| compound | symmetry | measured | theory | result |
|---|---|---|---|---|
| ThSiN | R-3m | - | DFT-r2SCAN | elastic shear modulus 61 GPa; Young modulus 153 GPa |
| LaPdPtAl | No. 160 | - | DFT-r2SCAN | elastic shear modulus 31.9 GPa; Young modulus 86.6 GPa; Poisson coefficient 0.36; density ρ 9.30 g/cm3; B 98.5 GPa; universal anisotropy index (5G_V/G_R + K_V/K_R − 6) 0.43 |
| AgAlSnSe4 | No. 74 | - | DFT-r2SCAN | elastic shear modulus 23.0 GPa; Young modulus 61.6 GPa; Poisson coefficient 0.34; density ρ 5.60 g/cm3; B 64.3 GPa; universal anisotropy index (5G_V/G_R + K_V/K_R − 6) 1.6 |
| La2NiGaO6 | No. 12 | - | r²SCAN+U | elastic shear modulus 63.2 GPa; Young modulus 168 GPa; Poisson coefficient 0.33; density ρ 7.15 g/cm3; B 164 GPa; universal anisotropy index (5G_V/G_R + K_V/K_R − 6) 1.6 |
| schmitterite (uranyl tellurite) | - | density = 6.878 g/cm³ (schmitterite) | r²SCAN+rVV10 | elastic shear modulus 31.3 GPa; Young modulus 76.1 GPa; Poisson coefficient 0.22; density ρ 7.13 g/cm3; B 36.6 GPa; universal anisotropy index (5G_V/G_R + K_V/K_R − 6) 3.3 |
| Sr2ZnO3 | Pnma | - | DFT-r2SCAN | elastic shear modulus 53.2 GPa; Young modulus 135 GPa; Poisson coefficient 0.27; density ρ 5.47 g/cm3; B 96.0 GPa; universal anisotropy index (5G_V/G_R + K_V/K_R − 6) 0.10 |
| NaVF4 | No. 14 | - | r²SCAN+U | elastic shear modulus 16.3 GPa; Young modulus 44.0 GPa; Poisson coefficient 0.35; density ρ 3.24 g/cm3; B 45.1 GPa; universal anisotropy index (5G_V/G_R + K_V/K_R − 6) 5.3 |
| La2SnO2S3 | No. 62 | La2SnO2S3 (orthorhombic): density = 5.37 g/cm³ (single crystal, calculated from lattice parameters) | DFT-r2SCAN | elastic shear modulus 37.4 GPa; Young modulus 94.9 GPa; Poisson coefficient 0.27; density ρ 5.24 g/cm3; B 68.4 GPa; universal anisotropy index (5G_V/G_R + K_V/K_R − 6) 0.15 |
| YCuO3 | No. 62 | - | r²SCAN+U | elastic shear modulus 67 GPa; Young modulus 174 GPa |
| La2Lu6Ga | No. 139 | - | DFT-r2SCAN | elastic shear modulus 26 GPa; Young modulus 66 GPa |
| Cu7Al | No. 225 | - | DFT-r2SCAN | elastic shear modulus 55.9 GPa; Young modulus 150 GPa; Poisson coefficient 0.34; density ρ 8.32 g/cm3; B 156 GPa; universal anisotropy index (5G_V/G_R + K_V/K_R − 6) 2.3 |
| ordered Ba0.5Sr0.5SO4 | No. 164 | - | DFT-r2SCAN | elastic shear modulus 21.2 GPa; Young modulus 56.1 GPa; Poisson coefficient 0.32; density ρ 3.40 g/cm3; B 52.9 GPa; universal anisotropy index (5G_V/G_R + K_V/K_R − 6) 2.0 |
| La2YCu2 | No. 127 | - | DFT-r2SCAN | elastic shear modulus 10.4 GPa; Young modulus 29.1 GPa; Poisson coefficient 0.40; density ρ 6.29 g/cm3; B 50.4 GPa; universal anisotropy index (5G_V/G_R + K_V/K_R − 6) 5.1 |
| TiTaMoRu | F-43m | - | DFT-r2SCAN | elastic shear modulus 96.9 GPa; Young modulus 255 GPa; Poisson coefficient 0.32; density ρ 11.4 g/cm3; B 232 GPa; universal anisotropy index (5G_V/G_R + K_V/K_R − 6) 0.34 |
| Ca3Ni4Ga4 | No. 217 | - | DFT-r2SCAN | elastic shear modulus 40.6 GPa; Young modulus 105 GPa; Poisson coefficient 0.30; density ρ 5.35 g/cm3; B 87.1 GPa; universal anisotropy index (5G_V/G_R + K_V/K_R − 6) 0.01 |
| Mg3Cu2Ga4 | C2/m | - | DFT-r2SCAN | elastic shear modulus 29.2 GPa; Young modulus 77.0 GPa; Poisson coefficient 0.32; density ρ 5.26 g/cm3; B 66.2 GPa; universal anisotropy index (5G_V/G_R + K_V/K_R − 6) 1.8 |
| LaPt2In7 | No. 139 | - | DFT-r2SCAN | elastic shear modulus 40.9 GPa; Young modulus 105 GPa; Poisson coefficient 0.28; density ρ 9.32 g/cm3; B 80.4 GPa; universal anisotropy index (5G_V/G_R + K_V/K_R − 6) 0.05 |
| Co2PtSn4 | No. 166 | - | DFT-r2SCAN | elastic shear modulus 52.7 GPa; Young modulus 135 GPa; Poisson coefficient 0.28; density ρ 9.91 g/cm3; B 104 GPa; universal anisotropy index (5G_V/G_R + K_V/K_R − 6) 0.66 |
| ordered Sn0.5Ge0.5Te | No. 6 | - | r²SCAN+rVV10 | elastic shear modulus 23 GPa; Young modulus 57 GPa |
| YMnAl5 | P4/mmm | - | DFT-r2SCAN | elastic shear modulus 63.8 GPa; Young modulus 151 GPa; Poisson coefficient 0.19; density ρ 3.64 g/cm3; B 79.7 GPa; universal anisotropy index (5G_V/G_R + K_V/K_R − 6) 0.14 |
| Ni2Rh3Ir2 | No. 2 | - | DFT-r2SCAN | elastic shear modulus 142 GPa; Young modulus 363 GPa; Poisson coefficient 0.27; density ρ 14.7 g/cm3; B 266 GPa; universal anisotropy index (5G_V/G_R + K_V/K_R − 6) 0.44 |
| NiS3O9 | No. 9 | - | r²SCAN+U | elastic shear modulus 15.3 GPa; Young modulus 39.2 GPa; Poisson coefficient 0.29; density ρ 2.75 g/cm3; B 29.9 GPa; universal anisotropy index (5G_V/G_R + K_V/K_R − 6) 1.1 |
| BaNiF6 (barium hexafluoronickelate(IV)) | No. 166 | - | r²SCAN+U | elastic shear modulus 21.0 GPa; Young modulus 55.6 GPa; Poisson coefficient 0.32; density ρ 4.71 g/cm3; B 51.7 GPa; universal anisotropy index (5G_V/G_R + K_V/K_R − 6) 1.4 |
| Hf2CCl2 | No. 164 | - | r²SCAN+D4 | elastic shear modulus 30 GPa; Young modulus 75 GPa |